First-principles data

- Hg6As2Br2Cl [P-1]: r²SCAN+rVV10 Hg 5d electron count per atom (filled states) 9.9, occupied Hg 5d band centre relative to EF -6.97 eV, As 4s electron count per atom (filled states) 1.9, occupied As 4s band centre relative to EF -11.05 eV, As 4p electron count per atom (filled states) 3.7, occupied As 4p band centre relative to EF -3.40 eV
- rhombohedral In₃AlPAs₃ [R3m, No. 160], -1.5% uniaxial strain along [1-100]: HSE06 strain averaged over the two transverse directions 0.400 %
- monoclinic K₂NiRh₂Se₆ [C2/m, No. 12]: HSE06 calculated direct gap Eg^dir 1.27 eV, bandgap calculated with spin–orbit coupling (SOC) 0.87 eV, calculated spin-orbit-corrected direct band-gap energy 1.10 eV
- spinel HgCr₂S₄: vdW-DF3-opt2 m_spin(Cr) 2.69 μ_B [expt.: ordered moment = 2.71 μB (for Cr, 4.2 K)]